{"compound": "Ca3Ga4Al7", "space_group": "C2/m", "method": "r2SCAN meta-GGA", "unit cell volume [Å³]": 545.7, "number of atoms in the cell": 28}
{"compound": "Fe₃TiTe₄", "space_group": "P4̄3m, cubic", "method": "r2SCAN meta-GGA", "unit cell volume [Å³]": 217.8, "number of atoms in the cell": 8}
{"compound": "Fe₃Ni₃Pt₈In₂", "space_group": "Fmm2, orthorhombic", "method": "DFT (PBEsol)", "unit cell volume (64 atoms) [Å³]": 905.3}
{"compound": "CsRbNa₄Cu₂S₄", "space_group": "Cmmm, orthorhombic", "method": "r2SCAN meta-GGA", "unit cell volume (24 atoms) [Å³]": 657.6}
{"compound": "MnP-type ZrTe", "method": "PET-OMat-S (machine-learned potential)", "unit cell volume [Å³]": 197.2, "number of atoms in the cell": 8}
{"compound": "BaPt4In6", "space_group": "I-42m", "method": "r2SCAN meta-GGA", "unit cell volume [Å³]": 505.8, "number of atoms in the cell": 22, "volume per atom [Å³]": 22.99}
{"compound": "Na2MgB4N4H20", "space_group": "I41/a", "method": "r2SCAN meta-GGA", "unit cell volume [Å³]": 1079, "number of atoms in the cell": 124, "volume per atom [Å³]": 8.700}
{"compound": "PoSe₂", "space_group": "R3̄m, rhombohedral", "method": "DFT-LDA", "unit cell volume (hexagonal axes) [Å³]": 490.0, "number of formula units Z": 6}
{"compound": "CaAu₃Ga", "space_group": "I4mm, tetragonal", "method": "r2SCAN meta-GGA", "unit cell volume (Z = 2) [Å³]": 207.7}
{"compound": "Mg3ZnO4", "space_group": "R-3m", "method": "SevenNet-0 (machine-learned potential)", "unit cell volume (hexagonal axes, 24 atoms) [Å³]": 234.7}
{"compound": "spinel Y₂ZnS₄", "method": "r²SCANh", "unit cell volume (56 atoms) [Å³]": 1321}
{"compound": "Na₂BaSnBr₆", "space_group": "R3, rhombohedral", "method": "DFT (PBEsol)", "unit cell volume (hexagonal axes, 30 atoms) [Å³]": 1009}
{"compound": "CdHg₃Sn₂Si₂P₈", "space_group": "C2, monoclinic", "method": "PET-MAD-S 1.6 (machine-learned potential)", "unit cell volume (32 atoms) [Å³]": 746.1}
{"compound": "Sb2ClBr5", "space_group": "Amm2", "method": "PBE+D3(BJ)", "unit cell volume (16 atoms) [Å³]": 547.2}
{"compound": "LaRh₂GeSi", "space_group": "I4mm, tetragonal", "method": "r2SCAN meta-GGA", "unit cell volume [Å³]": 181.5, "number of formula units Z": 2}
{"compound": "MnP-type NiSi", "space_group": "Pnma, orthorhombic", "method": "DFT (PBEsol)", "unit cell volume [Å³]": 94.45, "number of formula units Z": 4}
{"compound": "AgCrSeTe", "space_group": "R3m", "method": "SevenNet-0 (machine-learned potential)", "unit cell volume (hexagonal axes) [Å³]": 283.1, "number of atoms in the cell": 12}
{"compound": "Ba₂EuSb₂", "space_group": "P3̄m1, trigonal", "method": "DFT (PBEsol)", "unit cell volume (Z = 1) [Å³]": 199.3, "volume per atom [Å³]": 39.86}
{"compound": "La₂CoIrO₆", "space_group": "P2₁/c, monoclinic", "method": "r²SCAN+U", "unit cell volume [Å³]": 251.6, "number of formula units Z": 2}
{"compound": "ScAuGa", "space_group": "P6₃mc, hexagonal", "method": "revPBE", "unit cell volume (Z = 2) [Å³]": 114.7}
{"compound": "Ni₂SnAs", "space_group": "Pbcm, orthorhombic", "method": "r²SCAN+rVV10", "unit cell volume [Å³]": 243.5, "number of formula units Z": 4, "volume per atom [Å³]": 15.22}
{"compound": "NiCuIn3", "space_group": "P3m1", "method": "DFT (PBE)", "unit cell volume [Å³]": 95.20, "number of formula units Z": 1}
{"compound": "ZrTi3O8", "space_group": "P-4m2", "method": "rev-vdW-DF2", "unit cell volume [Å³]": 146.8, "number of formula units Z": 1}
{"compound": "Cs₂HgGeSe₄", "space_group": "I4̄2m, tetragonal", "method": "HSE12", "unit cell volume (Z = 2) [Å³]": 536.5, "volume per atom [Å³]": 33.53}